When V2Mn in I4/mmm is calculated with r2SCAN meta-GGA, the mean V Bader volume is 11.4 Å³ and the mean Mn Bader volume is 14.2 Å³. When SnVCl6 in P-31c is calculated with r2SCAN+U+rVV10, the mean Sn Bader volume is 12.8 Å³, the mean V Bader volume is 10.9 Å³ and the mean Cl Bader volume is 29.2 Å³. When triclinic C34H30N4O2 in P-1, triclinic is calculated with r2SCAN+rVV10, the mean C Bader volume is 10.6 Å³, the mean H Bader volume is 6.2 Å³, the mean O Bader volume is 17.5 Å³ and the mean N Bader volume is 12.6 Å³. When rhombohedral ZrHSeBr in R3m, rhombohedral is calculated with r2SCAN+rVV10, the mean Zr Bader volume is 12.3 Å³, the mean H Bader volume is 5.7 Å³, the mean Se Bader volume is 29.4 Å³ and the mean Br Bader volume is 28.9 Å³. When tetragonal LaMgRu2Ge2 in P4mm, tetragonal is calculated with r2SCAN meta-GGA, the mean La Bader volume is 23.6 Å³, the mean Mg Bader volume is 8.5 Å³, the mean Ru Bader volume is 19.9 Å³ and the mean Ge Bader volume is 23.9 Å³. When orthorhombic ZrCr2CP in Cmcm, orthorhombic is calculated with r2SCAN meta-GGA, the mean Zr Bader volume is 13.0 Å³, the mean Cr Bader volume is 10.1 Å³, the mean C Bader volume is 13.1 Å³ and the mean P Bader volume is 17.1 Å³. We ran r2SCAN meta-GGA on orthorhombic Zr2TiIr3 in Imma, orthorhombic and found that its mean Zr Bader volume is 12.7 Å³, its mean Ti Bader volume is 8.8 Å³ and its mean Ir Bader volume is 21.9 Å³. When monoclinic C10H9F3N2O in P21, monoclinic is calculated with r2SCAN+rVV10, the mean C Bader volume is 9.3 Å³, the mean H Bader volume is 5.6 Å³, the mean O Bader volume is 15.9 Å³, the mean N Bader volume is 12.9 Å³ and the mean F Bader volume is 15.1 Å³. We ran r2SCAN meta-GGA on La3Co2Si4 in C2/m and found that its mean La Bader volume is 22.1 Å³, its mean Co Bader volume is 15.4 Å³ and its mean Si Bader volume is 21.0 Å³. We ran r2SCAN meta-GGA on tetragonal Sr2Pt3AgGa4 in P-4m2, tetragonal and found that its mean Sr Bader volume is 18.1 Å³, its mean Pt Bader volume is 27.2 Å³, its mean Ag Bader volume is 21.0 Å³ and its mean Ga Bader volume is 15.8 Å³. When NaYSi2O6 in C2/c is calculated with r2SCAN meta-GGA, the mean Na Bader volume is 9.0 Å³, the mean Y Bader volume is 12.4 Å³, the mean Si Bader volume is 2.8 Å³ and the mean O Bader volume is 16.0 Å³. When hexagonal Ta4ZnAlC2 in P-6m2, hexagonal is calculated with r2SCAN meta-GGA, the mean Ta Bader volume is 14.5 Å³, the mean Zn Bader volume is 17.5 Å³, the mean Al Bader volume is 16.9 Å³ and the mean C Bader volume is 10.9 Å³. We ran r2SCAN meta-GGA on AuGaSn in F-43m and found that its mean Au Bader volume is 25.2 Å³, its mean Ga Bader volume is 18.2 Å³ and its mean Sn Bader volume is 22.9 Å³. We ran r2SCAN meta-GGA on orthorhombic In2Sn4Bi in Cmmm, orthorhombic and found that its mean In Bader volume is 28.5 Å³, its mean Sn Bader volume is 27.8 Å³ and its mean Bi Bader volume is 31.1 Å³. We ran r2SCAN meta-GGA on tetragonal NbPd9Bi2 in P4/mmm, tetragonal and found that its mean Nb Bader volume is 12.6 Å³, its mean Pd Bader volume is 16.6 Å³ and its mean Bi Bader volume is 19.6 Å³. We ran r2SCAN+rVV10 on tetragonal Au2InAlSe4 in I-4, tetragonal and found that its mean Au Bader volume is 26.8 Å³, its mean In Bader volume is 20.9 Å³, its mean Al Bader volume is 6.6 Å³ and its mean Se Bader volume is 30.8 Å³.